With r²SCAN, we obtain for orthorhombic LaMn2GeC (Cmcm, #63) a states at the Fermi level per eV per atom of its element (La 5d) of 0.18, a states at the Fermi level per eV per atom of its element (La 4f) of 0.079, a states at the Fermi level per eV per atom of its element (Mn 3d) of 0.64, a states at the Fermi level per eV per atom of its element (Ge 4s) of 0.027, a states at the Fermi level per eV per atom of its element (Ge 4p) of 0.38 and a states at the Fermi level per eV per atom of its element (C 2p) of 0.28.